First-principles data

Task: estimate the r²SCAN result for Ti10Sb6P in P-31m.
Answer: E_above_hull 0.0 meV/atom, atomization energy per atom 4.57 eV per atom, density of states at the Fermi level 0.59 per eV per atom, γ_bare 23.6 mJ/(mol K²), crystal density 6.70 g/cm³ and ΔEf with SOC -0.715 eV per atom

Q: What does r²SCAN give for Zn6Hf5Mg in Immm?
A: The E_above_hull is 34 meV/atom, the atomization energy per atom is 3.73 eV per atom, the density of states at the Fermi level is 0.52 per eV per atom, the γ_bare is 14.6 mJ/(mol K²), the crystal density is 10.34 g/cm³ and the ΔEf with SOC is -0.202 eV per atom.

Task: estimate the r²SCAN result for Zn2CuMn in Fm-3m.
Answer: E_above_hull 28 meV/atom, atomization energy per atom 2.61 eV per atom, density of states at the Fermi level 0.34 per eV per atom, γ_bare 3.16 mJ/(mol K²) and crystal density 7.81 g/cm³

Q: What does r²SCAN give for SnPt6Ni2 in C2/m?
A: The E_above_hull is 52 meV/atom, the atomization energy per atom is 5.38 eV per atom, the density of states at the Fermi level is 0.80 per eV per atom, the γ_bare is 17.01 mJ/(mol K²), the crystal density is 17.44 g/cm³ and the ΔEf with SOC is -0.172 eV per atom.

Task: estimate the r²SCAN result for Hf2InAl in P4/mmm.
Answer: E_above_hull 26 meV/atom, atomization energy per atom 5.02 eV per atom, density of states at the Fermi level 0.68 per eV per atom, γ_bare 6.36 mJ/(mol K²), crystal density 10.38 g/cm³ and ΔEf with SOC -0.341 eV per atom

Task: estimate the r²SCAN result for Al2AgZr in P4/mmm.
Answer: E_above_hull 68 meV/atom, atomization energy per atom 4.32 eV per atom, density of states at the Fermi level 0.34 per eV per atom, γ_bare 3.24 mJ/(mol K²) and crystal density 5.95 g/cm³

Q: What does r²SCAN give for β1-NiZn in P4/mmm?
A: The E_above_hull is 0.0 meV/atom, the atomization energy per atom is 3.32 eV per atom, the density of states at the Fermi level is 0.27 per eV per atom, the γ_bare is 1.28 mJ/(mol K²) and the crystal density is 8.91 g/cm³.

Q: What does r²SCAN give for K3MgIr2O9 in P63/mmc?
A: The E_above_hull is 0.0 meV/atom, the atomization energy per atom is 4.37 eV per atom, the density of states at the Fermi level is 0.19 per eV per atom, the γ_bare is 6.8 mJ/(mol K²), the crystal density is 5.59 g/cm³ and the ΔEf with SOC is -1.441 eV per atom.

Task: estimate the r²SCAN result for L12 Zn3Nb.
Answer: E_above_hull 0.0 meV/atom, atomization energy per atom 2.91 eV per atom, density of states at the Fermi level 0.32 per eV per atom, γ_bare 3.04 mJ/(mol K²) and crystal density 8.08 g/cm³

Task: estimate the r²SCAN result for Ca3Ti8S16 in C2/m.
Answer: E_above_hull 40 meV/atom, atomization energy per atom 5.13 eV per atom, density of states at the Fermi level 0.41 per eV per atom, γ_bare 25.9 mJ/(mol K²) and crystal density 2.96 g/cm³

Task: estimate the r²SCAN result for Zn3Pt2Ba in P6/mmm.
Answer: E_above_hull 66 meV/atom, atomization energy per atom 3.57 eV per atom, density of states at the Fermi level 0.33 per eV per atom, γ_bare 4.68 mJ/(mol K²), crystal density 10.24 g/cm³ and ΔEf with SOC -0.573 eV per atom

Q: What does r²SCAN give for In2AgCu2MgY3 in Amm2?
A: The E_above_hull is 37 meV/atom, the atomization energy per atom is 3.69 eV per atom, the density of states at the Fermi level is 0.66 per eV per atom, the γ_bare is 14.04 mJ/(mol K²) and the crystal density is 6.37 g/cm³.